First-principles data

crystal & symmetry & method & remark & result \\
\hline
NiSiZr & Pnma, orthorhombic & r²SCAN + spin-orbit coupling & The undoped crystal's own electrons and holes change the coefficient by 10 μV/K or more up to 10²¹ per cm³ at 300 K, up to 10²¹ at 600 K and up to 10²¹ at 900 K, and the second set's often at heavier doping and lower temperature too. Those values, of which some even have their sign reversed, hang on the overlap, and on giving electrons and holes the same relaxation time. HSE06 gives these bands no gap & intrinsic Seebeck coefficient at 300 K -42 μV/K; intrinsic Seebeck coefficient at 600 K -54 μV/K; intrinsic Seebeck coefficient at 900 K -57 μV/K \\
Cu$_2$Te$_3$Ti & C2/m, monoclinic & r²SCAN + spin-orbit coupling & The undoped crystal's own electrons and holes change the coefficient by 10 μV/K or more up to 10²⁰ per cm³ at 300 K, up to 10²⁰ at 600 K and up to 10²⁰ at 900 K, and the second set's often at heavier doping and lower temperature too. Those values hang on the overlap, and on giving electrons and holes the same relaxation time. r2SCAN can close a real gap & intrinsic Seebeck coefficient at 300 K 22 μV/K; intrinsic Seebeck coefficient at 600 K 20 μV/K; intrinsic Seebeck coefficient at 900 K 30 μV/K \\
B$_4$DyMo & Pbam, orthorhombic & HSE06 & - & Seebeck tensor component S$_{aa}$ at 300 K without doping -247 μV/K; Seebeck tensor component S$_{aa}$ at 600 K without doping -224 μV/K; Seebeck tensor component S$_{aa}$ at 900 K without doping -188 μV/K; Seebeck coefficient S$_b$ of the undoped material at 300 K -584 μV/K; Seebeck coefficient S$_b$ of the undoped material at 600 K -411 μV/K; Seebeck coefficient S$_b$ of the undoped material at 900 K -314 μV/K \\
Cu$_2$S$_3$SiTeZn & Cm, monoclinic & r²SCAN + spin-orbit coupling & The undoped crystal's own electrons and holes change the coefficient by 10 μV/K or more up to 10¹⁸ per cm³ at 900 K, and the second set's often at heavier doping and lower temperature too. Those values hang on the gap, and on giving electrons and holes the same relaxation time. r2SCAN usually makes a gap too narrow. HSE06 gives these bands a gap of 1.84 eV & undoped thermopower at 600 K with ∇T along the direction of best electrical conduction -293 μV/K; undoped thermopower at 900 K with ∇T along the direction of best electrical conduction -238 μV/K; intrinsic thermopower along the second most conductive direction at 600 K -737 μV/K; intrinsic thermopower along the second most conductive direction at 900 K -506 μV/K; thermoelectric power of the undoped crystal along its least conducting principal axis at 600 K -896 μV/K; thermoelectric power of the undoped crystal along its least conducting principal axis at 900 K -602 μV/K \\
As$_3$SbSn$_2$Zn$_2$ & C2, monoclinic & HSE06 + spin-orbit coupling & - & undoped thermopower at 300 K with ∇T along the direction of best electrical conduction -342 μV/K; undoped thermopower at 600 K with ∇T along the direction of best electrical conduction -220 μV/K; undoped thermopower at 900 K with ∇T along the direction of best electrical conduction -154 μV/K; intrinsic thermopower along the second most conductive direction at 300 K -599 μV/K; intrinsic thermopower along the second most conductive direction at 600 K -299 μV/K; intrinsic thermopower along the second most conductive direction at 900 K -202 μV/K \\
ZrTe3 & P21/m & HSE06 + spin-orbit coupling & - & intrinsic Seebeck coefficient at 300 K -22 μV/K; intrinsic Seebeck coefficient at 600 K -40 μV/K; intrinsic Seebeck coefficient at 900 K -52 μV/K \\
Ba$_4$BiOP & I4mm, tetragonal & r²SCAN + spin-orbit coupling & The undoped crystal's own electrons and holes change the coefficient by 10 μV/K or more up to 10¹⁸ per cm³ at 600 K and up to 10¹⁹ at 900 K, and the second set's often at heavier doping and lower temperature too. Those values hang on the gap, and on giving electrons and holes the same relaxation time. r2SCAN usually makes a gap too narrow. HSE06 gives these bands a gap of 0.69 eV & Seebeck tensor component S$_{aa}$ at 300 K without doping -27 μV/K; Seebeck tensor component S$_{aa}$ at 600 K without doping -32 μV/K; Seebeck tensor component S$_{aa}$ at 900 K without doping -44 μV/K; thermopower S (undoped, c direction, 300 K) -238 μV/K; thermopower S (undoped, c direction, 600 K) -194 μV/K; thermopower S (undoped, c direction, 900 K) -155 μV/K \\
silver orthotellurate & R-3, rhombohedral & r²SCAN + spin-orbit coupling & The undoped crystal's own electrons and holes change the coefficient by 10 μV/K or more up to 10¹⁹ per cm³ at 600 K and up to 10²⁰ at 900 K, and the second set's often at heavier doping and lower temperature too. Those values, of which some even have their sign reversed, hang on the gap, and on giving electrons and holes the same relaxation time. r2SCAN usually makes a gap too narrow. HSE06 gives these bands a gap of 1.20 eV & intrinsic Seebeck coefficient at 300 K -316 μV/K; intrinsic Seebeck coefficient at 600 K -190 μV/K; intrinsic Seebeck coefficient at 900 K -157 μV/K \\
AsBaF & Cmcm, orthorhombic & HSE06 + spin-orbit coupling & - & intrinsic Seebeck coefficient at 300 K -1 μV/K; intrinsic Seebeck coefficient at 600 K 0 μV/K; intrinsic Seebeck coefficient at 900 K 0 μV/K \\
Ag$_2$HgSe$_3$SnTe & Cm, monoclinic & r²SCAN + spin-orbit coupling & The undoped crystal's own electrons and holes change the coefficient by 10 μV/K or more up to 10¹⁹ per cm³ at 300 K, up to 10²⁰ at 600 K and up to 10²⁰ at 900 K, and the second set's often at heavier doping and lower temperature too. Those values, of which some even have their sign reversed, hang on the gap, and on giving electrons and holes the same relaxation time. r2SCAN can close a real gap. HSE06 gives these bands a gap of 0.23 eV & intrinsic Seebeck coefficient at 300 K -36 μV/K; intrinsic Seebeck coefficient at 600 K -35 μV/K; intrinsic Seebeck coefficient at 900 K -47 μV/K \\
GeMg$_4$Si & P4/mmm, tetragonal & HSE06 + spin-orbit coupling & - & Seebeck tensor component S$_{aa}$ at 300 K without doping -55 μV/K; Seebeck tensor component S$_{aa}$ at 600 K without doping 0 μV/K; Seebeck tensor component S$_{aa}$ at 900 K without doping 1 μV/K; thermopower S (undoped, c direction, 300 K) -201 μV/K; thermopower S (undoped, c direction, 600 K) -44 μV/K; thermopower S (undoped, c direction, 900 K) -6 μV/K \\
BaWN3 & C2/m & r²SCAN + spin-orbit coupling & The undoped crystal's own electrons and holes change the coefficient by 10 μV/K or more up to 10¹⁸ per cm³ at 900 K, and the second set's often at heavier doping and lower temperature too. Those values hang on the gap, and on giving electrons and holes the same relaxation time. r2SCAN usually makes a gap too narrow. HSE06 gives these bands a gap of 2.02 eV & undoped thermopower at 900 K with ∇T along the direction of best electrical conduction -416 μV/K; intrinsic thermopower along the second most conductive direction at 900 K 680 μV/K; thermoelectric power of the undoped crystal along its least conducting principal axis at 900 K 556 μV/K \\
CdCu$_2$Se$_2$SiTe$_2$ & Fmm2, orthorhombic & HSE06 + spin-orbit coupling & - & Seebeck tensor component S$_{aa}$ at 600 K without doping -301 μV/K; Seebeck tensor component S$_{aa}$ at 900 K without doping -222 μV/K; Seebeck coefficient S$_b$ of the undoped material at 600 K -750 μV/K; Seebeck coefficient S$_b$ of the undoped material at 900 K -503 μV/K; thermopower S (undoped, c direction, 600 K) -493 μV/K; thermopower S (undoped, c direction, 900 K) -355 μV/K \\
C40 chromium disilicide & - & HSE06 + spin-orbit coupling & - & intrinsic Seebeck coefficient at 900 K 187 μV/K \\
P$_4$Sn & P2$_1$/c, monoclinic & r²SCAN + spin-orbit coupling & The undoped crystal's own electrons and holes change the coefficient by 10 μV/K or more up to 10²⁰ per cm³ at 300 K, up to 10²⁰ at 600 K and up to 10²¹ at 900 K, and the second set's often at heavier doping and lower temperature too. Those values, of which some even have their sign reversed, hang on the overlap, and on giving electrons and holes the same relaxation time. r2SCAN can close a real gap. HSE06 gives these bands no gap & thermoelectric power of the undoped crystal along its least conducting principal axis at 300 K -43 μV/K; thermoelectric power of the undoped crystal along its least conducting principal axis at 600 K -52 μV/K; thermoelectric power of the undoped crystal along its least conducting principal axis at 900 K -45 μV/K \\
Ba2SrCaTe4 & P2/m & r²SCAN + spin-orbit coupling & - & undoped thermopower at 900 K with ∇T along the direction of best electrical conduction -291 μV/K; intrinsic thermopower along the second most conductive direction at 900 K -262 μV/K; thermoelectric power of the undoped crystal along its least conducting principal axis at 900 K -263 μV/K \\
MoO$_6$Rh$_2$ & P4$_2$/mnm, tetragonal & HSE06 + spin-orbit coupling & - & intrinsic Seebeck coefficient at 600 K -246 μV/K; intrinsic Seebeck coefficient at 900 K -195 μV/K \\
CaP$_2$Ru$_2$ & I4/mmm, tetragonal & HSE06 + spin-orbit coupling & - & intrinsic Seebeck coefficient at 300 K -1 μV/K; intrinsic Seebeck coefficient at 600 K -2 μV/K; intrinsic Seebeck coefficient at 900 K -2 μV/K \\
LiSr2Ge3 & Fmmm & r²SCAN + spin-orbit coupling & The undoped crystal's own electrons and holes change the coefficient by 10 μV/K or more up to 10²⁰ per cm³ at 300 K, up to 10²¹ at 600 K and up to 10²¹ at 900 K, and the second set's often at heavier doping and lower temperature too. Those values, of which some even have their sign reversed, hang on the overlap, and on giving electrons and holes the same relaxation time. r2SCAN can close a real gap. HSE06 gives these bands no gap & Seebeck tensor component S$_{aa}$ at 300 K without doping 2 μV/K; Seebeck tensor component S$_{aa}$ at 600 K without doping -9 μV/K; Seebeck tensor component S$_{aa}$ at 900 K without doping -21 μV/K; Seebeck coefficient S$_b$ of the undoped material at 300 K 13 μV/K; Seebeck coefficient S$_b$ of the undoped material at 600 K 30 μV/K; Seebeck coefficient S$_b$ of the undoped material at 900 K 40 μV/K \\
germanium monoselenide & R-3m, rhombohedral & HSE06 + spin-orbit coupling & - & Seebeck tensor component S$_{aa}$ at 300 K without doping -246 μV/K; Seebeck tensor component S$_{aa}$ at 600 K without doping -153 μV/K; Seebeck tensor component S$_{aa}$ at 900 K without doping -122 μV/K; thermopower S (undoped, c direction, 300 K) 34 μV/K; thermopower S (undoped, c direction, 600 K) 7 μV/K; thermopower S (undoped, c direction, 900 K) 1 μV/K \\
Ba2MgAs2 & Cmc21 & r²SCAN + spin-orbit coupling & The undoped crystal's own electrons and holes change the coefficient by 10 μV/K or more up to 10¹⁸ per cm³ at 900 K, and the second set's often at heavier doping and lower temperature too. Those values hang on the gap, and on giving electrons and holes the same relaxation time. r2SCAN usually makes a gap too narrow. HSE06 gives these bands a gap of 1.40 eV & intrinsic Seebeck coefficient at 600 K -323 μV/K; intrinsic Seebeck coefficient at 900 K -291 μV/K \\
OsPS & P2$_1$/c, monoclinic & HSE06 + spin-orbit coupling & - & intrinsic Seebeck coefficient at 900 K 30 μV/K \\
Ga$_2$Se$_5$ & C2/m, monoclinic & HSE06 + spin-orbit coupling & - & intrinsic Seebeck coefficient at 900 K -443 μV/K \\
CdO$_3$Zn$_2$ & Cc, monoclinic & r²SCAN + spin-orbit coupling & The undoped crystal's own electrons and holes change the coefficient by 10 μV/K or more up to 10¹⁸ per cm³ at 600 K and up to 10¹⁹ at 900 K, and the second set's often at heavier doping and lower temperature too. Those values, of which some even have their sign reversed, hang on the gap, and on giving electrons and holes the same relaxation time. r2SCAN usually makes a gap too narrow. HSE06 gives these bands a gap of 1.72 eV & intrinsic Seebeck coefficient at 300 K -802 μV/K; intrinsic Seebeck coefficient at 600 K -367 μV/K; intrinsic Seebeck coefficient at 900 K -234 μV/K \\
Bi$_3$InSe$_8$Sn$_2$ & C2/m, monoclinic & HSE06 + spin-orbit coupling & - & thermoelectric power of the undoped crystal along its least conducting principal axis at 300 K 273 μV/K; thermoelectric power of the undoped crystal along its least conducting principal axis at 600 K 240 μV/K; thermoelectric power of the undoped crystal along its least conducting principal axis at 900 K 235 μV/K \\
As$_4$Ba$_3$Zn$_2$ & C2/m, monoclinic & HSE06 + spin-orbit coupling & - & undoped thermopower at 300 K with ∇T along the direction of best electrical conduction -46 μV/K; undoped thermopower at 600 K with ∇T along the direction of best electrical conduction -57 μV/K; undoped thermopower at 900 K with ∇T along the direction of best electrical conduction -63 μV/K; intrinsic thermopower along the second most conductive direction at 300 K 39 μV/K; intrinsic thermopower along the second most conductive direction at 600 K 44 μV/K; intrinsic thermopower along the second most conductive direction at 900 K 41 μV/K \\
La$_3$O$_3$Sb & C2/m, monoclinic & r²SCAN + spin-orbit coupling & The undoped crystal's own electrons and holes change the coefficient by 10 μV/K or more up to 10¹⁸ per cm³ at 900 K, and the second set's often at heavier doping and lower temperature too. Those values hang on the gap, and on giving electrons and holes the same relaxation time. r2SCAN usually makes a gap too narrow. HSE06 gives these bands a gap of 1.26 eV & undoped thermopower at 600 K with ∇T along the direction of best electrical conduction 899 μV/K; undoped thermopower at 900 K with ∇T along the direction of best electrical conduction 634 μV/K; intrinsic thermopower along the second most conductive direction at 600 K -795 μV/K; intrinsic thermopower along the second most conductive direction at 900 K -586 μV/K; thermoelectric power of the undoped crystal along its least conducting principal axis at 600 K -754 μV/K; thermoelectric power of the undoped crystal along its least conducting principal axis at 900 K -585 μV/K \\
O$_6$Pd$_2$PtZn & Cmmm, orthorhombic & r²SCAN + spin-orbit coupling & The undoped crystal's own electrons and holes change the coefficient by 10 μV/K or more up to 10²⁰ per cm³ at 300 K, up to 10²¹ at 600 K and up to 10²¹ at 900 K, and the second set's often at heavier doping and lower temperature too. Those values hang on the overlap, and on giving electrons and holes the same relaxation time. r2SCAN can close a real gap & thermopower S (undoped, c direction, 300 K) 200 μV/K; thermopower S (undoped, c direction, 600 K) 163 μV/K; thermopower S (undoped, c direction, 900 K) 134 μV/K \\
AgInS$_4$Zn$_2$ & I-42m, tetragonal & r²SCAN + spin-orbit coupling & - & intrinsic Seebeck coefficient at 900 K -579 μV/K \\
As$_4$In$_2$SnZn & I-42m, tetragonal & HSE06 + spin-orbit coupling & - & intrinsic Seebeck coefficient at 300 K -676 μV/K; intrinsic Seebeck coefficient at 600 K -329 μV/K; intrinsic Seebeck coefficient at 900 K -210 μV/K \\
Ba5Ti2N6 & P-1 & r²SCAN + spin-orbit coupling & - & undoped thermopower at 900 K with ∇T along the direction of best electrical conduction -792 μV/K; intrinsic thermopower along the second most conductive direction at 900 K -747 μV/K; thermoelectric power of the undoped crystal along its least conducting principal axis at 900 K -640 μV/K \\
CuLaSSrTe$_2$ & Cmcm, orthorhombic & HSE06 + spin-orbit coupling & - & Seebeck tensor component S$_{aa}$ at 600 K without doping 25 μV/K; Seebeck tensor component S$_{aa}$ at 900 K without doping -26 μV/K; Seebeck coefficient S$_b$ of the undoped material at 900 K -1 μV/K; thermopower S (undoped, c direction, 600 K) -374 μV/K; thermopower S (undoped, c direction, 900 K) -388 μV/K \\